Simulation summary

Li$_{6}$Hg$_{3}$Tl [P2$_{1}$/m, #11] by DFT-r2SCAN -> unit cell volume (20 atoms) 359.4 Å³, volume per atom 17.97 Å³
Hf$_{2}$Mn [I4/mmm, #139] by PET-OMat-S (machine-learned potential) -> unit cell volume (Z = 2) 107.6 Å³
Hf$_{2}$TaN [Cmmm, #65] by HISS -> unit cell volume (Z = 2) 129.0 Å³
Ti6CoCuRh4 [I4/mmm, #139] by DFT-PBEsol -> unit cell volume 338.2 Å³, number of formula units Z 2
Zn2ZrTi [P4mm] by DFT-HSE06 -> unit cell volume 69.52 Å³, number of atoms in the cell 4, volume per atom 17.38 Å³
Pb$_{2}$TiSnO$_{6}$ [I4/mmm, #139] by PET-MAD-S 1.6 (machine-learned potential) -> unit cell volume 257.2 Å³, number of atoms in the cell 20
Hg2InAlCl4 [Cm] by r2SCAN+rVV10 -> unit cell volume 467.8 Å³, number of atoms in the cell 16
Ac4Be3O9 [I213] by DFT-r2SCAN -> unit cell volume (64 atoms) 916.5 Å³
ZrSnTe$_{4}$ [P2/m, #10] by PBE+D3(BJ) -> unit cell volume (6 atoms) 181.5 Å³
PdAl$_{2}$ [Fm-3m, #225] by r2SCAN-L -> unit cell volume (12 atoms) 206.4 Å³
LiSiBO$_{4}$ [I-4, #82] by DFT-r2SCAN -> unit cell volume 131.5 Å³, number of atoms in the cell 14
BaLa$_{2}$Se$_{3}$ [P-3m1, #164] by DFT-HSE06 -> unit cell volume (Z = 1) 182.6 Å³